First-principles data

crystal	space group	case	theory	remark	result
glassy aluminum lanthanum hafnium oxide (La/(Al+La+Hf) = 0.38, Hf/(Al+La+Hf) = 0.16)	-	-	r2SCAN+rVV10	a learned potential made the glass	density 5.59 g/cm³
Zn2Au2LaCa	P-3m1, No. 164	-	DFT (r2SCAN)	-	plasma frequency 4.65 eV; rms Fermi velocity 5.45 ×10⁵ m/s; resistivity times mean free path 14.3 ×10⁻¹⁶ Ω m²; lowest plasma frequency 3.59 eV; highest plasma frequency 5.10 eV; resistivity times mean free path along best axis 12.6 ×10⁻¹⁶ Ω m²
Ir6Sc2C	Fm-3m, No. 225	-	DFT (r2SCAN)	-	wavelength (dip in reflectance) 740 nm; reflectance (dip in reflectance) 44 %
In3YS6	P21/m, No. 11	point defect S_i, at the chemical potential limit most favorable to the defect	r2SCAN with HSE06 band edges	-	formation energy with Fermi level at valence band top (charge +2) -0.28 eV; formation energy with Fermi level at valence band top (charge +1) 0.73 eV; formation energy with Fermi level at valence band top (charge 0) 1.44 eV; formation energy with Fermi level at valence band top (charge -2) 5.57 eV
Cu2CeLaO2Te2	P4mm, No. 99	-	hybrid DFT (HSE06)	-	calculated band gap 2.15 eV
SeCl3AsF6	P21/c, No. 14	-	r2SCAN+rVV10	-	formation energy -1.68 eV/atom
orthorhombic zinc silicon nitride	Pna21, No. 33	biaxially strained by +1% in the (001) plane, cell otherwise fixed	DFT (r2SCAN)	-	mean distance to the nearest neighbour 1.823 Å; shortest distance from Zn to its first shell of neighbours 2.047 Å; longest distance from Zn to its first shell of neighbours 2.078 Å
AlAs(110) [F-43m] on AlF3(10-14) [R-3c]	-	-	r2SCAN+rVV10	-	work of separation 0.915 J/m²; shortest distance across 1.80 Å; interface dipole -1.38 eV
(C4H4N2)(C2I2F4)	P-1, No. 2	-	r2SCAN+rVV10	-	elastic constant (C11) 24.9 GPa; elastic constant (C12) 13.6 GPa; elastic constant (C13) 8.4 GPa; elastic constant (C22) 22.1 GPa; elastic constant (C23) 10.4 GPa; elastic constant (C33) 18.0 GPa
BiNbO4	P-1	electrons	r2SCAN + SOC	-	Seebeck coefficient at 900 K (doping 1e+18 per cm³) -803 μV/K; Seebeck coefficient at 900 K (doping 1e+19 per cm³) -605 μV/K; Seebeck coefficient at 900 K (doping 1e+20 per cm³) -406 μV/K; Seebeck coefficient at 900 K (doping 1e+21 per cm³) -208 μV/K
pyrochlore lead metastannate	-	under 2 GPa	DFT (PBEsol)	-	density of states within about 0.4 eV of the Fermi level 0.618 states/eV per atom
NiRh3Ca2	R-3m, No. 166	-	hybrid DFT (HSE06)	-	calculated band gap 0.00 eV